Computed values

[HSE06+D3(BJ)] PtI2Br2 (space group P2/m, monoclinic): unit cell volume = 139.8 Å³, number of formula units Z = 1
[r²SCAN] SnGe2 (space group C2/m, monoclinic): unit-cell volume = 961.6 Å³, number of atoms in the cell = 36, volume per atom = 26.71 Å³
[HSE06] CsRbAu2O4 (space group Amm2, orthorhombic): cell volume = 379.8 Å³, number of formula units Z = 2
[GGA-PBE] NiAs-type manganese telluride: unit cell volume = 93.04 Å³, number of atoms in the cell = 4, volume per atom = 23.26 Å³
[r²SCAN+D3(BJ)] ScHSSe (space group Cmc21): unit cell volume (16 atoms) = 344.5 Å³, volume per atom = 21.53 Å³
[GGA-PBEsol] Ni12SnSi3 (space group P4/mmm, tetragonal): unit-cell volume = 174.1 Å³, number of formula units Z = 1
[r²SCAN] LaCu2Ni3 (space group P6/mmm): conventional cell volume (6 atoms) = 86.70 Å³
[r²SCAN+D3(BJ)] ZnGa2HfO6 (space group P-6m2, hexagonal): unit cell volume (Z = 1) = 114.5 Å³
[MACE-MPA-0 (machine-learned potential)] RuCo (space group R-3m, rhombohedral) (remark: not the ground state): unit cell volume (hexagonal axes) = 75.52 Å³, number of atoms in the cell = 6, volume per atom = 12.59 Å³
[r²SCAN+U] Ni29Ir2O32 (space group Cm, monoclinic): unit-cell volume = 1182 Å³, number of formula units Z = 2
[r²SCAN] Ca3In2Si3O12 (space group Ia-3d): unit cell volume (160 atoms) = 1875 Å³
[GFN1-xTB (tight binding)] wurtzite GaAs (space group P63mc): unit cell volume (Z = 2) = 96.31 Å³
[PET-OMAD-S (machine-learned potential)] In2GaSbAs2 (space group P3m1): volume of the unit cell (Z = 1) = 170.8 Å³
[HSE06] Ca2Pb4Se3S3 (space group Pmmm): unit cell volume = 324.9 Å³, number of formula units Z = 1
[rigid-ion Morse (force field)] Sr2TiZrO6 (space group I4/m, tetragonal): unit cell volume = 262.0 Å³, number of formula units Z = 2
[GGA-PBE] TaNb2ZrN4 (space group R3m): volume of the unit cell (hexagonal axes) = 266.2 Å³, number of formula units Z = 3, volume per atom = 11.09 Å³
[PET-OMAD-S (machine-learned potential)] HfTa2C3 (space group I4/mmm, tetragonal): volume of the conventional unit cell = 135.7 Å³, number of atoms in the cell = 12
[r²SCAN+D3(BJ)] CuSbS4 (space group C2/c, monoclinic): unit-cell volume (24 atoms) = 605.8 Å³
[r²SCANh] double perovskite Sr2YSbO6: unit cell volume = 279.0 Å³, number of formula units Z = 2
[r²SCAN] Bi6AuO12 (space group R-3): cell volume V (hexagonal axes, Z = 3) = 860.1 Å³, volume per atom = 15.09 Å³
[PET-OMat-S (machine-learned potential)] Zr6GaP2 (space group P-62m, hexagonal): unit cell volume = 174.3 Å³, number of atoms in the cell = 9
[vdW-DF2] NbV4Si3 (space group I4/mcm, tetragonal): unit cell volume (32 atoms) = 468.0 Å³
[HSE06] CdGePSb (space group I212121): unit cell volume = 427.5 Å³, number of formula units Z = 4
[r²SCAN+SOC] RuGa2Al6 (space group P-62m, hexagonal): volume of the conventional unit cell = 142.3 Å³, number of atoms in the cell = 9